r2SCAN+rVV10 run on orthorhombic Rb7O2BrCl2 (space group Imm2, #44) finished: minimum Rb–O interatomic distance = 2.54 Å, minimum Rb–Cl interatomic distance = 3.22 Å, minimum Rb–Br interatomic distance = 3.45 Å
r²SCAN run on cubic CaY2O4 (space group Fd-3m, #227), (211) slab (remark: may be polar) finished: γ_surf = 1.5 J/m²
r2SCAN+rVV10 run on rhombohedral GeAs2Te4 (space group R-3m, #166), Sb_{As} defect, 1-in-8 replacement finished: substitution energy E_sub = -0.3 eV
r²SCAN run on Nb6Mo5Pd (space group Immm) finished: ε2^inter(3 eV) = 21, ε2^inter(5 eV) = 17
r²SCAN run on hexagonal LuFe4B (space group P6/mmm, #191) finished: ratio of absorption cross-section to particle volume for a small sphere suspended in water at wavelengths of 400 to 700 nm = 15 μm²/μm³, ratio of absorption cross-section to particle volume for a small sphere suspended in water at wavelengths of 700 to 1350 nm = 4.4 μm²/μm³
r²SCAN run on trigonal ordered Si0.5Ge0.5 (space group P3m1, #156), +3% biaxial strain parallel to (0001) finished: strain component in the direction normal to (0001) = -0.843 %
HSE run on tetragonal Sr2Cu2ZnO2S2 (space group I4/mmm, #139) finished: calculated direct band gap = 2.373 eV
r2SCAN+rVV10 run on LiPb4MnTa5S11 (space group R3m) finished: atomic volume = 20 Å^3/atom
HSE06 with spin–orbit coupling run on orthorhombic Ba2Bi2O7 (space group Imma, #74), electrons finished: absolute Seebeck coefficient S(T = 600 K) at doping level N = 1e+18 cm⁻³ = -443 uV/K, absolute Seebeck coefficient S(T = 600 K) at doping level N = 1e+19 cm⁻³ = -250 uV/K, absolute Seebeck coefficient S(T = 600 K) at doping level N = 1e+20 cm⁻³ = -92 uV/K
r2SCAN with spin–orbit coupling run on monoclinic BaAuSe3 (space group P21/m, #11), holes (remark: The undoped crystal's own electrons and holes change the coefficient by 10 μV/K or more up to 10²¹ per cm³ at 300 K, up to 10²¹ at 600 K and up to 10²¹ at 900 K, and the second set's often at heavier doping and lower temperature too. Those values, of which some even have their sign reversed, hang on the overlap, and on giving electrons and holes the same relaxation time. r2SCAN can close a real gap. HSE06 gives these bands no gap) finished: absolute Seebeck coefficient S(T = 600 K) at doping level N = 1e+18 cm⁻³ = 1 uV/K, absolute Seebeck coefficient S(T = 600 K) at doping level N = 1e+19 cm⁻³ = 1 uV/K, absolute Seebeck coefficient S(T = 600 K) at doping level N = 1e+20 cm⁻³ = 0 uV/K, absolute Seebeck coefficient S(T = 600 K) at doping level N = 1e+21 cm⁻³ = -10 uV/K
r²SCAN run on orthorhombic Ca2NiIrZn (space group Imm2, #44) finished: n(Ni 3d) per atom summed over filled states = 9.1, normalized first moment of the occupied Ni 3d projected density of states about EF = -1.46 eV, n(Ir 5d) per atom summed over filled states = 8.7, normalized first moment of the occupied Ir 5d projected density of states about EF = -2.25 eV, n(Zn 3d) per atom summed over filled states = 10, normalized first moment of the occupied Zn 3d projected density of states about EF = -7.19 eV
r²SCAN run on tetragonal PtCu2Zn4 (space group I4/mmm, #139) finished: ε1 at 633 nm = -14, imaginary dielectric function ε2(633 nm) = 20
optB88-vdW run on tetragonal CaLaYAg (space group P4mm, #99), (110) slab, slab thickness = 10.2 Å finished: vacuum work function = 3.1 eV
HISS run on hexagonal niobium monotelluride (space group P63/mmc, #194) finished: lowest Γ-point phonon frequency excluding acoustic modes (imaginary reported as negative) = 120.5 cm⁻¹
HSE run on monoclinic MgNiSi2O6 (space group C2/c, #15) finished: highest Ni on-site moment magnitude within atom-centered spheres = 1.73 Bohr magnetons
PBEsol+DMFT run on tetragonal Ir3Co4Pt (space group P4mm, #99) finished: largest persistent d-electron local moment in the paramagnet = 1.119 Bohr magnetons, instantaneous d-shell moment (maximum over sites) = 1.719 Bohr magnetons, m*/m_band = 2.144
r²SCAN run on La5Rh2Ge (space group Fmmm), Ga substituting for Ge, 1 in 4 finished: substitution energy E_sub = 0.8 eV
r²SCAN run on tetragonal Sc4Pt3Sb4 (space group P-4m2, #115) finished: ρ_calc = 8.40 g/cm3, cohesion energy = 5.16 eV atom⁻¹, DOS at the Fermi level = 0.136 per eV per atom
r²SCAN run on tetragonal PbZrO4 (space group I41md, #109) finished: effective mass of conduction electrons within the a–b plane = 0.34 m₀, effective electron mass in the c direction = 0.26 m₀
r2SCAN+rVV10 run on TaVSe4 (space group C2/m) finished: maximum ρλ over the transport axes = 407 ×10⁻¹⁶ Ω m²
r²SCAN run on orthorhombic Ca2La3Mg2 (space group Cmmm, #65) finished: atomic volume = 35 Å^3/atom
AM05 run on cubic AgLaYAl (space group F-43m, #216) finished: atomic volume = 25 Å^3/atom
HSE run on monoclinic GaInO3 (space group P2/m, #10) finished: calculated direct band gap = 2.306 eV; vs measured: GaInO3 (β-Ga2O3 type, C2/m): band gap 3.3 eV (approximate)
LDA run on Rb2CdZn2O4 (space group C2/m) finished: atomic volume = 15 Å^3/atom
r2SCAN+rVV10 run on Fe(110)/SrMoO4(112) interface (remark: this method failed a lab check: a work of adhesion's change between two substrates) finished: separation work = 1.11 J/m², interfacial work of adhesion (bounded above by 2γ of the metal) = 1.11 J/m², wetting angle θ = 128 degrees
r2SCAN+rVV10 with HSE06 band edges run on rhombohedral TlLuTe2 (space group R-3m, #166), Tl_{i} defect, in the growth environment that most promotes this defect finished: formation energy (charge +1, Fermi level at VBM) = 1.61 eV, formation energy (charge 0, Fermi level at VBM) = 2.38 eV
r2SCAN+rVV10 run on hexagonal ordered Ta0.25Nb0.75Te2 (space group P-6m2, #187) finished: logarithmic derivative of the magnetic moment with respect to volume = 2.52, bulk modulus under hydrostatic loading = 25.5 GPa
r2SCAN+U+rVV10 and HSE06 run on MnFeS2 (space group P-4m2) finished: highest polar LO phonon frequency = 352 cm⁻¹
r2SCAN+U+rVV10 run on monoclinic CsMoBr6 (space group C2/c, #15) finished: CBM effective mass = 1.90 m₀
r²SCAN run on tetragonal Al2SnTe (space group I-42d, #122) (remark: signs depend on the cell's orientation) finished: SHG tensor component d14 = -104 pm/V
r²SCAN run on orthorhombic Ca2Pt2Sn (space group Immm, #71) finished: ε1 at 633 nm = -1.2, imaginary dielectric function ε2(633 nm) = 8.2
r2SCAN+SOC run on Ba2SrPd (space group Immm), Cd substituting for Pd, 11.1% Cd finished: mean density of states in a window of roughly ±0.4 eV centred on EF = 0.846 states/eV per atom